DFT results

1. CuSiSbS [R3m]: DFT (PBEsol) conventional cell volume (hexagonal axes, Z = 3) 254.9 Å³, volume per atom 21.24 Å³